Calculated properties

Task: estimate the optB86b-vdW result for Co1 Cs1 Cu1 S2 (space group I-4m2, No. 119) (remark: other calculations of this phase find no net moment).
Answer: net magnetic moment 2.61 μB/formula unit

Q: What does r²SCAN+rVV10 give for Ge2 O5 Sn1 (space group P21/c, No. 14)?
A: The net magnetic moment is 0.00 μB/formula unit.